With PBEsol, we obtain for MgZn5Te6 in P3m1 (+0.8% biaxial strain in the (10-10) plane) an energy relative to the unstrained cell of 0.977 meV/atom and a mean in-plane stress, positive in tension of 0.677 GPa.